MoRu3 (space group P6_3/mmc, No. 194) | HISS | cell volume 108.3 Å³ | number of formula units Z 2
AuTaTe5W (space group P2/m, No. 10) | r²SCAN+rVV10 | cell volume 436.8 Å³ | number of atoms in the cell 16 | volume per atom 27.30 Å³
NbO5U (space group P222_1, No. 17) | r²SCAN+U | cell volume (Z = 2) 198.1 Å³
AsHf2Nb (space group P4/mmm, No. 123) | rVV10 | cell volume (Z = 1) 78.42 Å³
CrRh3Ga2 (space group P-3m1) | r2SCAN | cell volume 81.78 Å³ | number of formula units Z 1
C21H14ClNO (space group P-1) | r²SCAN+rVV10 | cell volume (Z = 2) 759.2 Å³
Al2S4Zn (space group P-3m1, No. 164) | HSE06+D3 | cell volume (14 atoms) 270.1 Å³ | volume per atom 19.29 Å³
BaPtGa2 (space group R-3m) | PBEsol | cell volume (hexagonal axes, 12 atoms) 280.9 Å³ | volume per atom 23.41 Å³
AlBrI2 (space group C2/m, No. 12) | r²SCAN+D4 | cell volume 664.2 Å³ | number of formula units Z 4
La3Co2N3 (space group I4/mmm) | r2SCAN | cell volume 273.1 Å³ | number of atoms in the cell 16
HNaO5Zr2 (space group Cm, No. 8) | PBE | cell volume 237.2 Å³ | number of atoms in the cell 18
LaScZn3 (space group Cmcm, No. 63) | r2SCAN | cell volume 422.2 Å³ | number of atoms in the cell 20
Co2Si (space group P6_3/mmc, No. 194) | LDA | cell volume 60.57 Å³ | number of formula units Z 2 | volume per atom 10.10 Å³
Se2Sn (space group R-3m, No. 166) | r²SCAN+D3(BJ)-ATM | cell volume (hexagonal axes, 9 atoms) 242.9 Å³ | volume per atom 26.99 Å³
AlCuO2 (space group I-4m2, No. 119) | r2SCAN | cell volume 99.76 Å³ | number of formula units Z 2 | volume per atom 12.47 Å³
TaTi3P2 (space group I4mm) | r2SCAN | cell volume (12 atoms) 177.0 Å³
Al2Ge2Sr (space group P-3m1, No. 164) | PBE | cell volume 118.4 Å³ | number of atoms in the cell 5
Cl18EuNb6 (space group R-3, No. 148) | r²SCAN+rVV10 | cell volume (hexagonal axes, Z = 3) 1908 Å³
ordered Mg0.5Zn0.5Se (space group P-4m2, No. 115) | PBE | cell volume 101.0 Å³ | number of atoms in the cell 4
ordered NaAgSe0.5S0.5 (space group P4mm, No. 99) | PBE | cell volume 127.6 Å³ | number of atoms in the cell 6
Cl4SrTl2 (space group I4/mmm, No. 139) | r²SCAN+rVV10 | cell volume (Z = 2) 394.4 Å³
C2NO3Y6 (space group C2/m, No. 12) | PBEsol | cell volume 348.6 Å³ | number of formula units Z 2
GePd8V2 (space group Immm, No. 71) | r2SCAN | cell volume 332.0 Å³ | number of atoms in the cell 22
Ag2Ge2Sr (space group I4/mmm, No. 139) | r2SCAN | cell volume 214.9 Å³ | number of atoms in the cell 10
CO2 (space group P4_2/mnm, No. 136) | MACE-MPA-0+D3(BJ) (machine-learned potential) (remark: doubtful: it relaxed to a cell whose proportions differ from the given one's by over 8%) | cell volume (6 atoms) 102.5 Å³
MgZnTe2 (space group P-4m2) | PET-OMat-S (machine-learned potential) | cell volume 128.2 Å³ | number of atoms in the cell 4 | volume per atom 32.05 Å³
HfMoCN (space group P3m1) | MACE-MPA-0 (machine-learned potential) | cell volume (4 atoms) 45.88 Å³ | volume per atom 11.47 Å³
MnPdPtRu (space group Pmmm, No. 47) | PBE (remark: not the ground state) | cell volume (4 atoms) 57.70 Å³
Ra3BaCo4O12 (space group Pmm2) | r2SCAN | cell volume (20 atoms) 272.2 Å³ | volume per atom 13.61 Å³
AgAlSb2Se5 (space group P3m1, No. 156) | LDA | cell volume 202.3 Å³ | number of atoms in the cell 9
Hf5N6Sc (space group C2/m, No. 12) | r2SCAN | cell volume 276.2 Å³ | number of formula units Z 2 | volume per atom 11.51 Å³
MgCd2Se3 (space group I-4m2) | PBE | cell volume 345.7 Å³ | number of atoms in the cell 12 | volume per atom 28.81 Å³